Ca2 O6 Ti1 V1 (space group P2_1/c, No. 14) / r2SCAN+U / volume 11.0 Å³ per atom
CH9P2O2N (space group P1, No. 1) / r2SCAN+D4 / ρ_calc 1.35 g/cm³ / energy relative to competing phases 167 meV per atom
zinc-blende CdS (space group F-43m), -2.4% biaxial strain in the (001) plane / GW (G₀W₀@PBE) / calculated band-gap energy 1.89 eV; vs observed: unstrained CdS (sphalerite, F-43m): band gap = 2.4 eV
B6 Hf1 Lu1 Ta1 (space group P6/mmm, No. 191) / DFT-r2SCAN / rigidity modulus 245 GPa / Young modulus 555 GPa
Co6 H1 (space group C2/m, No. 12) / DFT-r2SCAN / volume 9.7 Å³ per atom
Cu1 Gd1 Si1 (space group P-6m2, No. 187) / DFT-r2SCAN / ρ_calc 7.16 g/cm³ / energy relative to competing phases 14 meV per atom / atomisation energy per atom 4.86 eV/atom / N(EF) 0.41 per eV per atom
B1 H5 Mg1 (space group I2_12_12_1, No. 24) / a learned potential, harmonic, on a structure that the potential relaxed and DFT didn't / lowest Γ-point optical phonon frequency from a machine-learned potential (negative if imaginary) -32 cm-1 / highest Γ-point phonon frequency without LO-TO splitting (machine-learning potential) 2455 cm-1 / minimum phonon frequency over cell-doubling q-points with a machine-learned interatomic potential (negative values denote imaginary frequencies) -60 cm-1 / largest imaginary phonon frequency from a machine-learning potential (given as negative, 0 if none) -60 cm-1 / maximum phonon frequency (machine-learning potential) 2457 cm-1
hexagonal close-packed Lu, at 1.5 gigapascals / DFT-PBEsol / Debye temperature (elastic) 205.7 K; vs observed: Lu (hcp, P63/mmc) at ambient pressure: Debye temperature = 185 K
sphalerite-type CdTe, (001) in-plane biaxial strain of +1% / LAK / E_strained − E_unstrained 0.882 meV per atom / ⟨σ∥⟩ (tension positive) 0.402 GPa
Br3 In1 O2 Tl4 (space group P-4m2, No. 115) / r2SCAN+rVV10 / volume 25.3 Å³ per atom
ScZrMoAl3 (space group R-3m) / linear response in PBEsol / electron-phonon coupling constant λ 0.35
Ca4 Ge1 S5 (space group I4/mmm, No. 139) / DFT-HSE06 / calculated smallest valence-to-conduction band separation at the same k-point 1.57 eV / ρ_calc 2.90 g/cm³ / energy relative to competing phases 63 meV per atom